Computed values

With r²SCAN with spin–orbit coupling, we obtain for Ce2 Li1 S6 Tl3 in #12 a valence-band spin splitting of 0.00 meV, a valence-band spin-splitting constant of 0.00 eV Å, a magnitude of the conduction-band spin splitting of 0.00 meV and a conduction-band spin-splitting constant α of 0.00 eV Å.
Calculations on La4NiIn in P21/m with r²SCAN yield an average QTAIM atomic volume of La of 28.7 Å³, an average QTAIM atomic volume of Ni of 26.0 Å³ and an average QTAIM atomic volume of In of 42.5 Å³.
With r²SCAN, we obtain for Sc1 Y3 Zn8 in #160 an electronic DOS at the Fermi energy of 0.58 per eV per atom.
Calculations on C₁₀H₁₈O₂ in #4 with HSE yield a calculated VBM–CBM gap of 5.43 eV.
With r²SCAN+rVV10, we obtain for K2LaPuS4 in P2/m a nearest-neighbour Pu–S distance of 2.82 angstrom, a nearest-neighbour La–S distance of 2.89 angstrom and a nearest-neighbour K–S distance of 3.18 angstrom.
With HSE, we obtain for electrons in Sc2Mo3O12 in Pbcn a S (300 K, doping 1e+18 cm⁻³) of -609 μV K⁻¹, a S (300 K, doping 1e+19 cm⁻³) of -411 μV K⁻¹, a S (300 K, doping 1e+20 cm⁻³) of -215 μV K⁻¹ and a S (300 K, doping 1e+21 cm⁻³) of -57 μV K⁻¹.
With r²SCAN+U, we obtain for Mn1 O6 Pb2 W1 in #225 an EFG asymmetry parameter η at the W site of 0.00, a zz component of the O electric-field-gradient tensor in its principal axis system of 0.29 ×10²¹ V/m², an EFG asymmetry parameter η at the O site of 0.01, an O quadrupolar coupling magnitude of 0.178 MHz and an O NQR frequency ν_NQR (highest line) of 0.053 MHz.
With r²SCAN+rVV10 with HSE06 band edges, we obtain for the silver gallium telluride (110)/silicon carbide (110) [F-43m] interface a valence band discontinuity ΔEv (positive if higher in the film) of 1.08 eV and a conduction band discontinuity ΔEc (positive if higher in the film) of -0.09 eV.